First-principles data

compound & symmetry & case & method & remark & result \\
\hline
Zn2Sn2AsP3 & C2 & holes & HSE06 + SOC & - & (S²σ/τ)_max at T = 300 K 11 ×10¹⁰ W/(m K² s); (S²σ/τ)_max at T = 600 K 36 ×10¹⁰ W/(m K² s); (S²σ/τ)_max at T = 900 K 66 ×10¹⁰ W/(m K² s) \\
Bi$_2$Ru$_2$Y$_7$ & Imm2 & - & r²SCAN & - & magnetization M 0.0 μB per atom \\
Br$_4$NbOTl & C2 & - & r2SCAN+rVV10 & - & elastic tensor component C$_{46}$ -2.0 GPa \\
NpInPbBr$_6$ & P-31c & - & r2SCAN+U & - & mean Bader basin volume V$_{Bader}$ of Pb 25.7 Å3; mean Bader basin volume V$_{Bader}$ of In 33.6 Å3; mean Bader basin volume V$_{Bader}$ of Np 22.6 Å3; mean Bader basin volume V$_{Bader}$ of Br 43.5 Å3 \\
Ag$_5$Zn$_4$ & I4/mmm & - & r²SCAN & - & electronic density of states at the Fermi level N(E$_F$) 0.24 per eV per atom \\
AsBaRbS$_4$ & P2$_1$/m & - & r2SCAN + SOC & - & valence-band spin-splitting energy 0.00 meV; linear-in-k valence-band spin-splitting parameter 0.00 eV Å; conduction-electron spin splitting 0.00 meV; spin-splitting parameter α of the conduction band 0.00 eV Å \\
FePd$_6$Ta & P4/mmm & - & r²SCAN & - & PDOS(E$_F$) of tantalum 5d orbitals per eV per atom of Ta 0.33; PDOS(E$_F$) of iron 3d orbitals per eV per atom of Fe 1.71; PDOS(E$_F$) of palladium 4d orbitals per eV per atom of Pd 0.087 \\
AgCdCuSe$_4$Si & I$\bar{4}$ & - & r²SCAN & - & ΔE$_{hull}$ 12 meV atom⁻¹; cohesive energy per atom 3.28 eV per atom; crystal density 5.44 g/cc \\
F$_8$GeSn$_2$ & C2/m & - & HSE & - & calculated E$_g$^dir 5.03 eV; calculated energy gap including spin-orbit interaction 4.90 eV; calculated smallest same-k valence-to-conduction gap with SOC 5.01 eV \\
IrMn$_3$ & P4/mmm & - & r²SCAN & metallic, and in good metals electrons carry most of the heat & ratio of bulk to shear moduli (K/G) 1.51; compressional wave velocity 5.01 km/s; v$_t$ 2.97 km/s; average elastic wave velocity v$_m$ 3.29 km/s; Debye temperature θ$_D$ 407 K; lower limit of lattice thermal conductivity 1.1 W/(m·K) \\
Ta5Sb & Cmmm & - & r²SCAN & - & ε$_2$^inter(0.5 eV) 55; ε$_2$^inter(0.75 eV) 45; ε$_2$^inter(1 eV) 39; ε$_2$^inter(1.25 eV) 35; ε$_2$^inter(1.5 eV) 34; ε$_2$^inter(2 eV) 25 \\
Ga$_2$SrTe$_4$ & I422 & - & r2SCAN+rVV10 & - & Bader partial charge averaged over Sr sites 1.52 e; Bader partial charge averaged over Ga sites 0.70 e; Bader partial charge averaged over Te sites -0.73 e \\
Ge$_2$Sn$_3$Te$_6$ & R$\bar{3}$m & - & r2SCAN+rVV10 & - & principal component of the electric field gradient at the germanium site -0.51 ×10²¹ V/m²; EFG asymmetry parameter η at the Ge site 0.00; abs(C$_Q$) for Ge 2.41 MHz; position of the highest-frequency peak in the germanium NQR spectrum 0.401 MHz \\
Ca2Ge & Fm-3m & interstitial Ge & DD-RSH-CAM & further charges may be stable & (+/2+) CTL above the VBM 0.67 eV; (+/2+) CTL below the CBM 0.43 eV \\
B$_8$Co$_2$Ru$_{18}$Ti$_9$ & P4/mbm & - & r²SCAN & - & PDOS(E$_F$) of titanium 3d orbitals per eV per atom of Ti 0.28; PDOS(E$_F$) of cobalt 3d orbitals per eV per atom of Co 0.58; PDOS(E$_F$) of ruthenium 4d orbitals per eV per atom of Ru 0.36; PDOS(E$_F$) of boron 2p orbitals per eV per atom of B 0.10 \\
S$_2$SeZn$_3$ & Cc & valence-band holes & HSE06 + SOC & - & thermopower S with 1e+18 carriers/cm³ at 300 K 516 μV/K; thermopower S with 1e+19 carriers/cm³ at 300 K 324 μV/K; thermopower S with 1e+20 carriers/cm³ at 300 K 161 μV/K; thermopower S with 1e+21 carriers/cm³ at 300 K 61 μV/K \\